r²SCAN run on fluorite NpO2 finished: net magnetic moment = 3.0 μB/formula unit
r²SCAN+rVV10 run on SnHgRb2Te4 (I-42m, #121) finished: net magnetic moment = 0.00 μB/formula unit
r²SCAN+U run on Cr2Y2O7 (I4_1/a, #88) finished: net magnetic moment = 4.00 μB/formula unit
PBEsol run on Ga3AlMn4La2C2 (I4mm, #107) (remark: another spin order may be lower) finished: net magnetic moment = 2.83 μB/formula unit
HSE06+D3 run on CdAg2SiSe3S (Cm, #8) finished: net magnetic moment = 0.00 μB/formula unit
r²SCAN run on Ag2InGaO4 (P-3m1) finished: net magnetic moment = 0.00 μB/formula unit
r²SCAN run on Hf18C12Te5 (P-62m) (remark: the magnetic order is undecided) finished: net magnetic moment = 1.00 μB/formula unit
r²SCAN+rVV10 run on Rh3Cr (Pm-3m, #221) (remark: other calculations of this phase find no net moment) finished: net magnetic moment = 1.65 μB/formula unit
WC run on Fe4Al3Si (P4/mmm) (remark: other calculations of this phase find no net moment) finished: net magnetic moment = 1.47 μB/formula unit
r²SCAN run on HgCa2Sr2 (I4/mmm, #139) finished: net magnetic moment = 0.00 μB/formula unit
revPBE run on MoMnGe2 (P2_1, #4) (remark: another spin order may be lower) finished: net magnetic moment = 2.56 μB/formula unit
r²SCAN+rVV10 run on Zn5Te4S (P3m1, #156) finished: net magnetic moment = 0.00 μB/formula unit
r²SCAN run on In3MgLa3 (C2/m, #12) finished: net magnetic moment = 0.55 μB/formula unit
rSCAN run on CoRh (Pm-3m, #221) finished: net magnetic moment = 3.29 μB/formula unit
r²SCAN+U run on NaSr7Cu8O16 (I4/mmm) finished: net magnetic moment = 0.00 μB/formula unit
r²SCAN run on ZrTiAgAu (P4mm) finished: net magnetic moment = 0.00 μB/formula unit
r²SCAN+rVV10 run on Li2ZnZrSb8O16 (C222) finished: net magnetic moment = 0.00 μB/formula unit
r²SCAN run on TaCo2 (Fd-3m) finished: net magnetic moment = 3.13 μB/formula unit
r²SCAN+U run on Fe5Ge3O12 (Fdd2, #43) finished: net magnetic moment = 0.00 μB/formula unit
PBE+U run on V2Tl2FeO8 (P4bm, #100) (remark: another spin order may be lower) finished: net magnetic moment = 4.00 μB/formula unit
r²SCAN run on Os2KCsF12 (R-3m, #166) (remark: another spin order may be lower) finished: net magnetic moment = 6.00 μB/formula unit
r²SCAN run on HfZrSb (Pnma) finished: net magnetic moment = 0.00 μB/formula unit
r²SCAN run on Ti3Ni2Pt6Cu (P4/mmm) (remark: the magnetic order is undecided) finished: net magnetic moment = 0.59 μB/formula unit
r²SCAN run on Al4Os3RuSi2 (Amm2, #38) finished: net magnetic moment = 0.00 μB/formula unit
r²SCAN run on TcPtF6 (C2/m, #12) finished: net magnetic moment = 0.00 μB/formula unit
optB88-vdW run on MnBr2 (P-3m1, #164) (remark: in its own antiferromagnetic order) finished: net magnetic moment = 0.00 μB/formula unit
r²SCAN+U+rVV10 run on WBr2F (Cmcm, #63) finished: net magnetic moment = 0.00 μB/formula unit
r²SCAN run on Mg3Y7H8 (P4/mmm, #123) finished: net magnetic moment = 0.41 μB/formula unit
r²SCAN run on RuMnF5 (C2/c, #15) finished: net magnetic moment = 0.00 μB/formula unit
r²SCAN+rVV10 run on Pb2F3 (Im-3m, #229) (remark: the magnetic order is undecided) finished: net magnetic moment = 0.22 μB/formula unit
HSE06 run on TiCdInCl6 (P312, #149) (remark: another spin order may be lower) finished: net magnetic moment = 1.00 μB/formula unit
LDA run on Ni7PdPtMn3 (Pmmm, #47) (remark: another spin order may be lower) finished: net magnetic moment = 12.85 μB/formula unit